{"formula": "La₃Ga₃Al₈", "sg": "Immm", "xc": "r²SCAN", "energy above hull [meV/atom]": 64, "cohesive energy [eV/atom]": 3.94, "states at Fermi level [per eV per atom]": 0.29, "unenhanced Sommerfeld coefficient [mJ/(mol K²)]": 9.7, "density [g/cm³]": 4.75}
{"formula": "Y₂Cu₂In", "sg": "P4/mbm", "xc": "r²SCAN", "energy above hull [meV/atom]": 0.0, "cohesive energy [eV/atom]": 4.12, "states at Fermi level [per eV per atom]": 0.80, "unenhanced Sommerfeld coefficient [mJ/(mol K²)]": 9.45, "density [g/cm³]": 6.61}
{"formula": "V2Rh3Pt3", "sg": "P-6m2", "xc": "r²SCAN", "energy above hull [meV/atom]": 18, "cohesive energy [eV/atom]": 5.80, "states at Fermi level [per eV per atom]": 0.82, "unenhanced Sommerfeld coefficient [mJ/(mol K²)]": 15.52, "density [g/cm³]": 14.73, "formation energy with spin-orbit coupling [eV/atom]": -0.460}
{"formula": "Y₂Pt₄Al₃", "sg": "Cmce", "xc": "r²SCAN", "energy above hull [meV/atom]": 0.0, "cohesive energy [eV/atom]": 5.89, "states at Fermi level [per eV per atom]": 0.48, "unenhanced Sommerfeld coefficient [mJ/(mol K²)]": 10.08, "density [g/cm³]": 10.8, "formation energy with spin-orbit coupling [eV/atom]": -1.238}